Computed values

| Formula | Symmetry | Case | Theory | Calculated band gap Eg [eV] | observed |
|---|---|---|---|---|---|
| NaLuPoTe | R3m | 1:1 superlattice | DD-r2SCANH | 2.11 | - |
| Fe2GeO5 | Cc | - | DFT (r2SCAN) | 1.54 | - |
| TlLa(CO3)2 | C2/c | - | hybrid DFT (HSE06) | 5.73 | - |
| Ag2RhCO2F6 | P-1 | - | r2SCANh | 1.40 | - |
| SrCdZnSi2 | I-4m2 | - | OFR2 | 0.00 | - |
| RbAgS3 | C2/c | - | hybrid DFT (HSE06) | 1.96 | - |
| Ca3TeSe2 | P-3m1 | - | r2SCAN+rVV10 | 1.86 | - |
| NaInHfF6 | P-31c | - | hybrid DFT (HSE06) | 5.30 | - |
| K2FeGe3Se8 | P21 | - | HSEsol | 2.18 | band gap 1.95 eV (monoclinic) |
| LaScTa2O8 | C2 | (100) plane strained biaxially by -3%, remaining dimensions unchanged | RS-DDH | 5.85 | - |
| wurtzite AlN | P63mc | - | GW (G0W0 from r2SCAN) | 6.40 | band gap 6.0 eV (wurtzite, 300 K) |
| Ca3Sc3Sn2TaO14 | P321 | external pressure of 3 GPa | hybrid DFT (HSE06) | 4.76 | - |
| MnCu4Sn | F-43m | - | DFT (r2SCAN) | 0.00 | - |
| CdRhPuO6 | P-31c | - | hybrid DFT (HSE06) | 1.70 | - |
| dicopper tin trisulfide | Cmc21 | - | DFT (r2SCAN) | 0.00 | - |
| SbTeSe | C2/m | (100) face, 18.8 Å slab | DFT-PBEsol | 0.00 | - |